Simulation summary

[DFT-HSE06] SnB4O7 (P2/c, monoclinic): calculated minimum direct energy gap = 3.93 eV
[PET-MAD-S 1.6 (machine-learned potential)] Sc5Ir (C2/m, monoclinic): ΔE_f = -0.39 eV atom⁻¹
[DFT-r2SCAN] ordered ScSb0.75P0.25 (Cmmm, orthorhombic): optical reflectivity R at 450 nm = 46 %, optical reflectivity R at 550 nm = 39 %, optical reflectivity R at 633 nm = 41 %, optical reflectivity R at 650 nm = 41 %
[DFT-r2SCAN] Ni2MnCu (C2/c, monoclinic) (remark: not the ground state; doubtful: the cell and its end members may not have kept one structure): E_mix (ref. NiCu and NiMn, both Pmmn) = -227.4 meV/atom
[r2SCAN+rVV10] Tm2Te5 (Cmcm) (remark: 4f levels left out): calculated band gap of the monolayer = 0.00 eV
[r2SCAN+rVV10] CsAuCl4 (C2/c, monoclinic): electron m* at 2° relative to the a axis = 1.1 m_e, effective electron mass in the b direction = 4.0 m_e, effective mass of electrons at an angle of 2° to the normal of the ab plane = 19 m_e
[r2SCAN+rVV10] MgNi4S5 (I4/mmm, tetragonal): calculated bandgap energy = 0.00 eV
[r2SCAN+rVV10] amorphous Sb35Se65: density = 5.133 g/cm^3, energy of formation ΔE_f = -0.145 eV atom⁻¹